Computed values

r2SCAN predicts that HgV7O12 (C2/m) (remark: another spin order may be lower) has a total spin moment of 0.92 μB/formula unit.
rSCAN gives Rh3V2Mg (P4/mmm) (remark: other calculations of this phase find no net moment) a total magnetic moment of 2.08 μB per formula unit.
r2SCAN predicts that AlIn2N2 (P1) has a net magnetic moment of 0.00 μB/formula unit.
r²SCAN+U predicts that alpha-VSr2O4 (I4/mmm) has a net magnetic moment per f.u. of 0.00 Bohr magnetons.
PBEsol gives WTa2Ti2N6 (C2/m) a net magnetic moment of 0.00 μB per formula unit.
HSE12 gives CuCoEr (Imma) (remark: doubtful: it relaxed to a cell whose proportions differ from the given one's by over 8%; another spin order may be lower) a net magnetic moment of 4.12 μB per formula unit.
r2SCAN gives NiVC (P-62m) (remark: another spin order may be lower) a total spin moment of 0.56 μB/formula unit.
r²SCAN+rVV10 predicts that SnMnAgTe3 (P2_1/m) has a net magnetic moment of 4.05 μB/formula unit.
r2SCAN gives BiSnCdAgSr2 (P3m1) a total spin moment of 0.00 μB/formula unit.
PBEsol gives Pt2RbB (P4/mmm) a net moment per formula unit of 0.00 μB.
r2SCAN gives Co6MnSb (P-6m2) a magnetic moment per formula unit of 13.31 μB.
r²SCAN+rVV10 predicts that AlSc3Cl3 (Pm-3m) has a net moment of 0.00 μB/formula unit.
SCAN predicts that L12 FePd3 has a total magnetic moment per formula unit of 4.49 μB.
r²SCAN+rVV10 predicts that PuBa2RbBr8 (Pmmm) has a magnetic moment per formula unit of 5.00 μB.
r²SCAN+U gives V3Ca2O8 (C2/m) (remark: the magnetic order is undecided) a total spin moment of 3.00 μB per formula unit.
PBE predicts that CoAg (P-6m2) (remark: another spin order may be lower) has a magnetic moment of 1.65 μB per formula unit.